Computed values

tetragonal RbHI2 (#140), cell parameters taken from CsHI2 | r2SCAN | frequency of the lowest Γ-point optical mode (negative values denote imaginary frequencies): 20.73 cm^-1 | direction-averaged optical dielectric constant: 2.923 | direction-averaged n(0): 1.710 | ne − no: -0.227
hexagonal Hf2TiMnAl3 (#183), uniaxial [11-20] strain of -2% | PBEsol | frequency of the lowest Γ-point optical mode (negative values denote imaginary frequencies): 114.9 cm^-1
T′-lanthanum cuprate (#139), +1% isotropic strain within the (110) plane | PBEsol | frequency of the lowest Γ-point optical mode (negative values denote imaginary frequencies): 117.6 cm^-1
rhombohedral Sn6Si3Ge (#160), at 3 GPa | PBEsol | frequency of the lowest Γ-point optical mode (negative values denote imaginary frequencies): 25.83 cm^-1
tetragonal AuGaTe2 (#122) | r2SCAN | frequency of the lowest Γ-point optical mode (negative values denote imaginary frequencies): 19.65 cm^-1
tetragonal MgHgSe2 (#115), +3.6% isotropic strain within the (001) plane | HSE06 | frequency of the lowest Γ-point optical mode (negative values denote imaginary frequencies): 47.63 cm^-1
rhombohedral CoPt2Al4 (#166) | r2SCAN | frequency of the lowest Γ-point optical mode (negative values denote imaginary frequencies): 85.38 cm^-1
cubic TiRhCuPb (#216) | PBEsol | frequency of the lowest Γ-point optical mode (negative values denote imaginary frequencies): 100.5 cm^-1